{"compound": "Cu2CdGeSe3S", "space_group": "Cm", "system": "Ge vacancy, in the growth that favours it most", "method": "r2SCAN with HSE06 band edges", "formation energy in the +2 charge state with the Fermi level at the valence band maximum [eV]": 2.55, "formation energy in the +1 charge state with the Fermi level at the valence band maximum [eV]": 3.00, "formation energy in the -2 charge state with the Fermi level at the valence band maximum [eV]": 4.97, "formation energy in the -3 charge state with the Fermi level at the valence band maximum [eV]": 6.30, "formation energy in the -4 charge state with the Fermi level at the valence band maximum [eV]": 7.43}